r2SCAN predicts that CaMg2AsN in P4/mmm, #123 has a unit cell volume (Z = 1) of 85.80 Å³.
r2SCAN predicts that Nd4CdS5F4 in P4/nmm, #129 has a unit cell volume of 515.5 Å³ and a number of atoms in the cell of 28.
PBEsol gives LaNiAl in C2/m, #12 a unit cell volume (Z = 4) of 241.9 Å³.
r2SCAN predicts that Au5Si in Amm2 has a unit cell volume of 207.1 Å³ and a number of atoms in the cell of 12.